First-principles data

| formula | space group | theory | remark | result |
|---|---|---|---|---|
| Ta5NiH4 | P-4m2 | DFT (r2SCAN) | - | conventional cell volume 111.4 Å³; number of atoms in the cell 10 |
| TiSnSe4O12 | P-1 | SevenNet-0 (machine-learned potential) | - | unit-cell volume (18 atoms) 281.1 Å³ |
| Au2HgGeTe2S2 | C2 | PET-OMAD-S+D3(BJ) (machine-learned potential) | - | unit cell volume 382.3 Å³; number of atoms in the cell 16 |
| Re2AlGaSi2 | Pmma | PET-OMAD-S (machine-learned potential) | - | unit cell volume 161.9 Å³; number of formula units Z 2; volume per atom 13.49 Å³ |
| Ba2ZrSnO6 | Fm-3m | hybrid DFT (HSE06) | - | volume of the conventional unit cell 573.6 Å³; number of atoms in the cell 40 |
| NaHgSbO4 | I-4 | MACE-MPA-0 (machine-learned potential) | doubtful: it relaxed to a cell whose proportions differ from the given one's by over 8% | unit cell volume (14 atoms) 273.7 Å³ |
| CsKNa2Mg4Bi4 | I4mm | DFT (r2SCAN) | - | volume of the conventional unit cell 823.7 Å³; number of formula units Z 2 |
| ordered W0.5Mo0.5 | Cmmm | EAM (force field) | - | conventional cell volume (12 atoms) 189.2 Å³; volume per atom 15.77 Å³ |
| Sn7S3Se4 | R3m | DFT (r2SCAN) | - | unit cell volume (hexagonal axes, 42 atoms) 1094 Å³ |
| Ir5Al6 | Immm | MACE-MPA-0 (machine-learned potential) | - | unit cell volume (Z = 2) 318.7 Å³ |
| VFeNiAl | F-43m | DFT (r2SCAN) | - | conventional cell volume 189.3 Å³; number of atoms in the cell 16 |
| SiSSe | P2_1/c | HSE06+D3(BJ) | - | cell volume V 283.8 Å³; number of formula units Z 4 |
| K2In3 | I4/mmm | PET-OMat-S (machine-learned potential) | - | conventional cell volume (20 atoms) 764.8 Å³ |
| BiSe2 | C2/m | GFN1-xTB (tight binding) | - | cell volume (Z = 8) 565.7 Å³ |
| Cs2Ca2AsSb | P4mm | vdW-DF2 | - | unit cell volume (6 atoms) 255.9 Å³ |
| Sc2FeAg | P4/mmm | SevenNet-0 (machine-learned potential) | - | volume of the conventional unit cell (4 atoms) 71.16 Å³ |